Calculated properties

Bi2Mo3O12 in P21/c, holes / DFT-HSE06 / highest power factor over relaxation time (300 K) 7.7 ×10¹⁰ W/(m K² s) / highest power factor over relaxation time (600 K) 13 ×10¹⁰ W/(m K² s) / highest power factor over relaxation time (900 K) 16 ×10¹⁰ W/(m K² s)
C14H6AgN7O3 in Cm, no. 8, p-type conduction / r2SCAN + spin-orbit coupling / highest power factor over relaxation time (300 K) 12 ×10¹⁰ W/(m K² s) / highest power factor over relaxation time (600 K) 15 ×10¹⁰ W/(m K² s) / highest power factor over relaxation time (900 K) 15 ×10¹⁰ W/(m K² s)
Sr3In2P4 in Pnnm, no. 58, p-type conduction / r2SCAN + spin-orbit coupling (remark: The undoped crystal's own electrons and holes change the coefficient by 10 μV/K or more up to 10¹⁸ per cm³ at 900 K, and the second set's often at heavier doping and lower temperature too. Those values hang on the gap, and on giving electrons and holes the same relaxation time. r2SCAN usually makes a gap too narrow. HSE06 gives these bands a gap of 1.33 eV) / highest power factor over relaxation time (with a coefficient of at least 100 microvolt per K, 300 K) 6.0 ×10¹⁰ W/(m K² s)
SrPdF6 in R-3, no. 148, p-type conduction / r2SCAN + spin-orbit coupling (remark: The holes are so heavy that they may hop rather than move in bands, which the calculation assumes) / highest power factor over relaxation time (300 K) 9.3 ×10¹⁰ W/(m K² s) / highest power factor over relaxation time (600 K) 7.9 ×10¹⁰ W/(m K² s) / highest power factor over relaxation time (900 K) 7.3 ×10¹⁰ W/(m K² s)
pyrite-type platinum diantimonide in Pa-3, no. 205, n-type carriers / r2SCAN + spin-orbit coupling (remark: The undoped crystal's own electrons and holes change the coefficient by 10 μV/K or more up to 10¹⁹ per cm³ at 300 K, up to 10²⁰ at 600 K and up to 10²⁰ at 900 K, and the second set's often at heavier doping and lower temperature too. Those values, of which some even have their sign reversed, hang on the gap, and on giving electrons and holes the same relaxation time. HSE06 gives these bands a gap of 0.11 eV) / highest power factor over relaxation time (300 K) 13 ×10¹⁰ W/(m K² s) / highest power factor over relaxation time (600 K) 41 ×10¹⁰ W/(m K² s) / highest power factor over relaxation time (900 K) 75 ×10¹⁰ W/(m K² s)
Ba2PrSbO6 in Fm-3m, no. 225, p-type conduction / DFT-HSE06 / highest power factor over relaxation time (300 K) 34 ×10¹⁰ W/(m K² s) / highest power factor over relaxation time (600 K) 60 ×10¹⁰ W/(m K² s) / highest power factor over relaxation time (900 K) 73 ×10¹⁰ W/(m K² s)
ZnAl4As4Se in R3m, no. 160, p-type conduction / HSE06 + spin-orbit coupling / highest power factor over relaxation time (with a coefficient of at least 100 microvolt per K, 300 K) 2.9 ×10¹⁰ W/(m K² s) / highest power factor over relaxation time (with a coefficient of at least 100 microvolt per K, 600 K) 13 ×10¹⁰ W/(m K² s)
Li8N2Se in I4_1md, no. 109, p-type conduction / r2SCAN + spin-orbit coupling (remark: The holes are so heavy that they may hop rather than move in bands, which the calculation assumes) / highest power factor over relaxation time (300 K) 21 ×10¹⁰ W/(m K² s) / highest power factor over relaxation time (600 K) 24 ×10¹⁰ W/(m K² s) / highest power factor over relaxation time (900 K) 23 ×10¹⁰ W/(m K² s)
Zn2AlAsO6 in C2/c, no. 15, n-type carriers / HSE06 + spin-orbit coupling / highest power factor over relaxation time (300 K) 2.4 ×10¹⁰ W/(m K² s) / highest power factor over relaxation time (600 K) 6.5 ×10¹⁰ W/(m K² s) / highest power factor over relaxation time (900 K) 12 ×10¹⁰ W/(m K² s)
RbErS2 in R-3m, holes / r2SCAN + spin-orbit coupling / highest power factor over relaxation time (300 K) 7.8 ×10¹⁰ W/(m K² s) / highest power factor over relaxation time (600 K) 20 ×10¹⁰ W/(m K² s) / highest power factor over relaxation time (900 K) 38 ×10¹⁰ W/(m K² s)
Sn5TeS4 in C2/m, no. 12, p-type conduction / HSE06 + spin-orbit coupling / highest power factor over relaxation time (with a coefficient of at least 100 microvolt per K, 600 K) 14 ×10¹⁰ W/(m K² s)
Y2GeO5 in Pnma, holes / HSE06 + spin-orbit coupling / highest power factor over relaxation time (300 K) 28 ×10¹⁰ W/(m K² s) / highest power factor over relaxation time (600 K) 35 ×10¹⁰ W/(m K² s) / highest power factor over relaxation time (900 K) 35 ×10¹⁰ W/(m K² s)
terbium disulfide in P2_1/c, no. 14, n-type carriers / DFT-HSE06 / highest power factor over relaxation time (300 K) 2.6 ×10¹⁰ W/(m K² s) / highest power factor over relaxation time (600 K) 7.2 ×10¹⁰ W/(m K² s) / highest power factor over relaxation time (900 K) 13 ×10¹⁰ W/(m K² s)
Ca4BiSbO in I4mm, no. 107, n-type carriers / r2SCAN + spin-orbit coupling (remark: The undoped crystal's own electrons and holes change the coefficient by 10 μV/K or more up to 10¹⁸ per cm³ at 900 K, and the second set's often at heavier doping and lower temperature too. Those values hang on the gap, and on giving electrons and holes the same relaxation time. r2SCAN usually makes a gap too narrow. HSE06 gives these bands a gap of 1.09 eV) / highest power factor over relaxation time (300 K) 3.5 ×10¹⁰ W/(m K² s) / highest power factor over relaxation time (600 K) 13 ×10¹⁰ W/(m K² s) / highest power factor over relaxation time (900 K) 27 ×10¹⁰ W/(m K² s)
Bi2MgSnO6 in R3, holes / HSE06 + spin-orbit coupling / highest power factor over relaxation time (300 K) 17 ×10¹⁰ W/(m K² s) / highest power factor over relaxation time (600 K) 33 ×10¹⁰ W/(m K² s) / highest power factor over relaxation time (900 K) 36 ×10¹⁰ W/(m K² s)
BaVO3Cl in Pnma, no. 62, n-type carriers / r2SCAN + spin-orbit coupling / highest power factor over relaxation time (300 K) 5.9 ×10¹⁰ W/(m K² s) / highest power factor over relaxation time (600 K) 7.3 ×10¹⁰ W/(m K² s) / highest power factor over relaxation time (900 K) 6.4 ×10¹⁰ W/(m K² s)
Ag3SnP7 in P2_1/m, no. 11, n-type carriers / HSE06 + spin-orbit coupling / highest power factor over relaxation time (300 K) 9.9 ×10¹⁰ W/(m K² s) / highest power factor over relaxation time (600 K) 25 ×10¹⁰ W/(m K² s) / highest power factor over relaxation time (900 K) 38 ×10¹⁰ W/(m K² s)
Sr8PtSi2O14 in C2, no. 5, p-type conduction / HSE06 + spin-orbit coupling (remark: The holes are so heavy that they may hop rather than move in bands, which the calculation assumes) / highest power factor over relaxation time (300 K) 4.1 ×10¹⁰ W/(m K² s) / highest power factor over relaxation time (600 K) 3.2 ×10¹⁰ W/(m K² s) / highest power factor over relaxation time (900 K) 2.4 ×10¹⁰ W/(m K² s)
AgCuO2 in C2/m, no. 12, n-type carriers / HSE06 + spin-orbit coupling / highest power factor over relaxation time (300 K) 26 ×10¹⁰ W/(m K² s) / highest power factor over relaxation time (600 K) 61 ×10¹⁰ W/(m K² s) / highest power factor over relaxation time (900 K) 94 ×10¹⁰ W/(m K² s)
Rb2NaBiF6 in Fm-3m, no. 225, n-type carriers / r2SCAN + spin-orbit coupling / highest power factor over relaxation time (300 K) 8.0 ×10¹⁰ W/(m K² s) / highest power factor over relaxation time (600 K) 12 ×10¹⁰ W/(m K² s) / highest power factor over relaxation time (900 K) 11 ×10¹⁰ W/(m K² s)
orthorhombic zirconium(IV) nitride, n-type carriers / HSE06 + spin-orbit coupling / highest power factor over relaxation time (300 K) 16 ×10¹⁰ W/(m K² s) / highest power factor over relaxation time (600 K) 23 ×10¹⁰ W/(m K² s) / highest power factor over relaxation time (900 K) 27 ×10¹⁰ W/(m K² s)
Hg4SeS3 in Pmn2_1, no. 31, n-type carriers / r2SCAN + spin-orbit coupling (remark: The undoped crystal's own electrons and holes change the coefficient by 10 μV/K or more up to 10¹⁸ per cm³ at 300 K, up to 10¹⁹ at 600 K and up to 10¹⁹ at 900 K, and the second set's often at heavier doping and lower temperature too. Those values hang on the overlap, and on giving electrons and holes the same relaxation time. r2SCAN can close a real gap) / highest power factor over relaxation time (300 K) 0.58 ×10¹⁰ W/(m K² s) / highest power factor over relaxation time (600 K) 2.0 ×10¹⁰ W/(m K² s) / highest power factor over relaxation time (900 K) 4.2 ×10¹⁰ W/(m K² s)
BeSnP2 in I-42d, no. 122, n-type carriers / r2SCAN + spin-orbit coupling / highest power factor over relaxation time (with a coefficient of at least 100 microvolt per K, 300 K) 7.5 ×10¹⁰ W/(m K² s) / highest power factor over relaxation time (with a coefficient of at least 100 microvolt per K, 600 K) 26 ×10¹⁰ W/(m K² s)
Ba2ZnF6 in I4/mmm, no. 139, p-type conduction / HSE06 + spin-orbit coupling / highest power factor over relaxation time (300 K) 24 ×10¹⁰ W/(m K² s) / highest power factor over relaxation time (600 K) 33 ×10¹⁰ W/(m K² s) / highest power factor over relaxation time (900 K) 37 ×10¹⁰ W/(m K² s)